Calculated properties

DFT-r2SCAN predicts that MgCoAlGeO6 [No. 148] has a D_calc of 5.14 g/cm³ and a decomposition energy ΔE_d (compound minus competing phases) of 76 meV/atom.